{"compound": "Sc2O", "space_group": "P63mc", "system": "on the lattice of Sc2N", "method": "PBEsol", "electronic density of states near the Fermi level (within about 0.2 eV) [states/eV per atom]": 0.848, "ħω_p (directional average) [eV]": 2.518, "intraband plasma energy for polarisation parallel to the basal plane [eV]": 2.505, "c-axis Drude plasma frequency [eV]": 2.542, "bulk resistivity × MFP, directional mean [10⁻¹⁶ Ω m²]": 15.89, "ρλ perpendicular to the c-axis [10⁻¹⁶ Ω m²]": 16.02}
{"compound": "Ti2InS", "space_group": "R3m, rhombohedral", "method": "PBEsol", "lowest ω_opt(Γ) (< 0 if imaginary) [cm^-1]": 90.03}
{"compound": "Tl3ErBi2Se6", "space_group": "C2/m, monoclinic", "method": "r2SCAN+rVV10", "remark": "4f levels left out", "E_hull [meV atom⁻¹]": 3, "calculated density [g/cm³]": 7.97, "formation energy with SOC [eV atom⁻¹]": -0.798}
{"compound": "diopside (CaMgSi2O6)", "space_group": "C2/c", "system": "Mn on Mg's site", "method": "r2SCAN with HSE06 band edges", "full width at half maximum of the emission band at room temperature for electron capture at charge +1 [eV]": 0.84}
{"compound": "PbBi3Ge5O14(AsO4)", "space_group": "P1, triclinic", "method": "G0W0 with spin-orbit coupling", "theoretical band gap [eV]": 4.00}
{"compound": "Cd3S2Se", "space_group": "R3m, rhombohedral", "method": "MACE-MPA-0 (machine-learned potential)", "E_f [eV atom⁻¹]": -0.64}
{"compound": "Sr3WN4", "space_group": "Pmn2_1, orthorhombic", "system": "C_N, Wyckoff site 4b, x = 0.2, y = 0.69, z = 0.55", "method": "r2SCAN with HSE06 band edges", "remark": "further charges may be stable", "PL band width W(300 K) for hole capture by the -1 state [eV]": 0.42}
{"compound": "CmRe2O8", "space_group": "Fm-3m, cubic", "method": "r²SCAN", "Cm magnetic moment [Bohr magnetons]": 6.47, "local magnetic moment on Re [Bohr magnetons]": -0.07}